DFT results

With r2SCAN+rVV10, we obtain for Si₃O₆At in C2/m a conventional cell volume (Z = 8) of 1560 Å³.